{"formula": "Sc2Fe3Ru", "sg": "P63/mmc", "xc": "DFT (r2SCAN)", "states at the Fermi level per eV per atom of its element (Sc 3d)": 0.30, "states at the Fermi level per eV per atom of its element (Fe 3d)": 0.34, "states at the Fermi level per eV per atom of its element (Ru 4d)": 0.34}
{"formula": "TiPdCu2", "sg": "Pmmn", "xc": "DFT (r2SCAN)", "states at the Fermi level [per eV per atom]": 0.59}
{"formula": "Mo2CGe", "sg": "R3m", "xc": "DFT (PBEsol)", "bulk modulus [GPa]": 224}
{"formula": "ZrMoZn4", "sg": "F-43m", "case": "+1% equibiaxial strain in (111)", "xc": "hybrid DFT (HSE06)", "lowest optical phonon at the zone centre (negative if imaginary) [cm⁻¹]": 90.76}
{"formula": "Ba2LaYSe4", "sg": "P2/m", "xc": "r2SCAN+rVV10", "plasma frequency [eV]": 3.85, "rms Fermi velocity [×10⁵ m/s]": 6.48, "resistivity times mean free path [×10⁻¹⁶ Ω m²]": 22.4, "lowest plasma frequency [eV]": 3.76, "highest plasma frequency [eV]": 4.00, "resistivity times mean free path along best axis [×10⁻¹⁶ Ω m²]": 21.0}
{"formula": "(001)-oriented Na2Li2B2O5 surface", "sg": "Cmcm", "case": "a half-occupied layer of Na termination above Li, from the bulk band edges", "xc": "DFT (r2SCAN)", "surface ionization energy [eV]": 4.18}
{"formula": "FeIn", "sg": "P6/mmm", "xc": "DFT (PBEsol)", "lowest optical phonon at the zone centre (negative if imaginary) [cm⁻¹]": 71.65}
{"formula": "Sr2TiO(PO4)2", "sg": "Cc", "case": "V_O defect, on the 4a site, fractional coordinates 0.0, 0.21, 0.0", "xc": "r2SCAN with HSE06 band edges", "remark": "further charges may be stable", "zero phonon line (hole capture at charge +1) [eV]": 3.33, "relaxation energy (hole capture at charge +1) [eV]": 1.07, "mean phonon energy (hole capture at charge +1) [meV]": 92, "lower bound on the Huang Rhys factor (hole capture at charge +1)": 11.6, "classical barrier to nonradiative capture (hole capture at charge +1) [eV]": 1.19, "emission peak if radiative (hole capture at charge +1) [eV]": 2.26}